Simulation summary

Compound & Space group & Method & Remark & Total magnetic moment per formula unit [μB] \\
\hline
BaMnO2S & P4/mmm & GGA-PBEsol & another spin order may be lower & 3.24 \\
Sc2Cr2C3 & C2/m & r²SCAN & - & 0.00 \\
CuCaP & P6$_{3}$/mmc & r²SCAN & - & 0.00 \\
AuCa & Cmcm & r²SCAN & - & 0.00 \\
Mn$_{3}$MgC & P4mm & r²SCAN & - & 0.00 \\
Zr$_{2}$Hf & P-62m & r²SCAN & - & 0.00 \\
YNbN2 & P63/mmc & GGA-PBE & - & 0.00 \\
SnTaY$_{2}$C$_{2}$ & P6$_{3}$/mmc & r²SCAN & - & 0.00 \\
Ti$_{2}$O$_{3}$ & Cm & r²SCAN+U & - & 0.00 \\
CoV$_{3}$Ag$_{4}$O$_{8}$ & C2/m & r²SCAN & another spin order may be lower & 8.0 \\
Rh$_{2}$AcGe$_{2}$ & P4/nmm & r²SCAN & - & 0.00 \\
MnCd$_{3}$Se$_{4}$ & P-43m & r²SCAN & - & 0.00 \\